Simulation summary

| Formula | Space group | System | Method | Result |
|---|---|---|---|---|
| AlCuPt$_3$ | Cmcm | - | DFT (r2SCAN) | imaginary dielectric function ε$_2$ (interband only) at 3 eV 12; imaginary dielectric function ε$_2$ (interband only) at 5 eV 6.0 |
| CePt2B | P6222 | (0001) surface, ending in half a plane of B over CePt2 | DFT (r2SCAN) | shift of the outer B atoms toward the vacuum, relative to the slab midplane -0.79 Å |
| Na3FeO3 | Cc | - | hybrid DFT (HSE06) | theoretical energy band gap 3.7 eV |
| Co$_8$LaSi$_5$(001) surface | I4/mcm | - | DFT (r2SCAN) | E$_{surf}$ 2.0 J/m2 |